| compound | symmetry | theory | result |
|---|---|---|---|
| Cd$_{2}$O$_{4}$Si | #121 | PBEsol | unit-cell volume (14 atoms) 212.9 Å³ |
| AlAu | Cm | BEEF-vdW | unit-cell volume (12 atoms) 207.9 Å³; volume per atom 17.32 Å³ |
| face-centered cubic Nb | - | WC | unit-cell volume 73.10 Å³; number of atoms in the cell 4; volume per atom 18.27 Å³ |
| Ba$_{2}$Hg$_{3}$Sr | #164 | PBEsol | unit-cell volume 196.9 Å³; number of atoms in the cell 6 |
| RuCd3In8Sn4As16 | I-4m2 | r2SCAN+rVV10 | unit-cell volume (Z = 2) 1770 Å³ |
| Ag$_{5}$In$_{2}$ | #66 | r2SCAN | unit-cell volume 536.5 Å³; number of atoms in the cell 28 |
| ordered Mg$_{0.5}$Zn$_{0.5}$Sc | #99 | PBEsol | unit-cell volume 81.95 Å³; number of atoms in the cell 4 |
| HfSb$_{2}$Sr | #166 | r2SCAN+rVV10 | unit-cell volume (hexagonal axes) 355.8 Å³; number of atoms in the cell 12 |